Calculated properties

DFT (r2SCAN) predicts that monoclinic Ni4B3 (remark: metallic, and in good metals electrons carry most of the heat) has a κe at room temperature (Wiedemann–Franz, PBEsol) of 22 W/(m K), a B/G ratio of 2.31, a longitudinal elastic wave velocity (vl) of 6.97 km s⁻¹, a transverse elastic wave velocity vt of 3.65 km s⁻¹, an average acoustic velocity of 4.09 km s⁻¹, a Debye temperature of 600 K and a glass limit of κ_lat of 1.9 W/(m K).

DFT (r2SCAN) gives K2Pb2O3 (space group I213) a number of electrons in occupied 2p states per O atom of 5.1 and a centre of gravity of the occupied O 2p states with respect to the top of the valence band of -2.31 eV.

DFT (r2SCAN) gives Cu3Ag (space group Cmmm) a worst-axis ρ0λ of 8.16 ×10⁻¹⁶ Ω m².

As measured, SiO2 (amorphous) has a linear thermal expansion coefficient of 0.5 10⁻⁶/K (300 K). DFT (r2SCAN) predicts that SiO2 (space group I-42d) has a mean CLTE (200 K) of 5.4 ppm/K, a mean CLTE (300 K) of 7.7 ppm/K, a mean CLTE (400 K) of 9.0 ppm/K, a mean CLTE (500 K) of 9.7 ppm/K, a mean CLTE (700 K) of 10.4 ppm/K and a mean CLTE (1000 K) of 10.9 ppm/K.

DFT (r2SCAN) predicts that Rb3Ac2InO6 (space group C2/m) has a hull distance of 65 meV per atom, an E_coh of 4.74 eV per atom, a ρ of 6.60 g/cm3 and a formation energy with SOC of -2.346 eV per atom.

r2SCAN+rVV10 gives RbKNp2Cl8 (space group P-1) a m*_DOS (electrons) of 25 m0, an effective conduction band density of states (300 K) of 3.1e+21 cm^-3, a ΔE to next CB (same spin) of 0.02 eV, a hole DOS mass mdh of 15 m0, an effective density of states in the valence band at room temperature of 1.4e+21 cm^-3 and a ΔE to next VB (same spin) of 0.01 eV.

DD-RSH-CAM gives an O monovacancy in K2NiF4-type dicalcium germanate (space group I4/mmm) (4e (0, 0, 0.16)) (remark: further charges may be stable) a transition level ε(2+/0) measured from the VBM of 4.29 eV and a transition level ε(2+/0) measured down from the CBM of 2.35 eV.

DFT (r2SCAN) predicts that VRh2Ir (space group Amm2) has an average Bader charge of V of 1.32 e, an average Bader charge of Rh of -0.35 e and an average Bader charge of Ir of -0.62 e.

rVV10 gives C16H4F6P2S2 (space group P-1) a V/N of 12.3 A^3/atom.

DFT (r2SCAN) predicts that Zr4AlSi (space group P4/mcc) has a worst-axis ρ0λ of 18.0 ×10⁻¹⁶ Ω m².

DFT (r2SCAN) predicts that Ta6MnSn2 (space group P-62m) has a real part of the dielectric constant at a wavelength of 633 nm of 5.1 and an imaginary dielectric function ε2(633 nm) of 25.

r2SCAN+rVV10 gives KGdMnS3 (space group Cmcm) a Vzz(K) of -0.144 ×10²¹ V/m², a K quadrupolar asymmetry parameter ηQ of 0.46, a K NQCC (absolute value) of 0.210 MHz, a maximum potassium nuclear quadrupole resonance (NQR) frequency of 0.109 MHz, a Vzz(Gd) of 9.95 ×10²¹ V/m² and a Gd quadrupolar asymmetry parameter ηQ of 0.44.